Calculated properties

Crystal  Symmetry  Case  Functional  Remark  Result
MnGe13Si17P  Pm, monoclinic  -  r2SCAN shifted to the HSE06 gap  -  calculated absorption onset energy minus bandgap 0.55 eV; energy at which direct absorption first reaches 10 per micrometre 1.99 eV; direct contribution to the absorption coefficient at 589 nm 12 per μm; theoretical maximum power conversion efficiency of a 0.5 μm thick solar cell from direct absorption 5.8 %
Ba5O4  I4/m, tetragonal  -  r2SCAN+rVV10  -  wavelength of the dip in R(λ) 520 nm; reflectance R(λ_dip) 10 %
Mn2VSe4  C2/m  -  DFT (r2SCAN)  -  stiffness matrix element C11 109 GPa; stiffness matrix element C12 49.9 GPa; stiffness matrix element C13 43.8 GPa; stiffness matrix element C22 106 GPa; stiffness matrix element C23 41.6 GPa; stiffness matrix element C33 125 GPa
SrBiPO6  P312, trigonal  -  DFT-PBEsol  -  lowest zone-centre optic mode frequency (negative when imaginary) 109.9 1/cm; orientationally averaged electronic relative permittivity ε_r,∞ 4.429; directionally averaged long-wavelength refractive index 2.104
rock-salt GaN  -  hole carriers  r2SCAN with spin–orbit coupling  The undoped crystal's own electrons and holes change the coefficient by 10 μV/K or more up to 10¹⁸ per cm³ at 900 K, and the second set's often at heavier doping and lower temperature too. Those values hang on the gap, and on giving electrons and holes the same relaxation time. r2SCAN usually makes a gap too narrow. HSE06 gives these bands a gap of 1.90 eV  highest power factor normalised by the relaxation time at 300 K 100 ×10¹⁰ W/(m K² s); highest power factor normalised by the relaxation time at 600 K 230 ×10¹⁰ W/(m K² s); highest power factor normalised by the relaxation time at 900 K 320 ×10¹⁰ W/(m K² s)
Zr2ZnAl2  C2/m, monoclinic  -  DFT (r2SCAN)  -  product of resistivity and electron mean free path along the least favourable axis 32.9 ×10⁻¹⁶ Ω m²
Pt6AgAu  P4/mmm, tetragonal  1 + 1 superlattice  DFT (r2SCAN)  -  average volume per atom 15.7 Å³ per atom
Li4P2O7  C2/c, monoclinic  -  DFT (r2SCAN)  -  energy above the ground-state hull 0.0 meV per atom; cohesive energy (E_coh) 5.07 eV/atom; mass density 2.33 g cm⁻³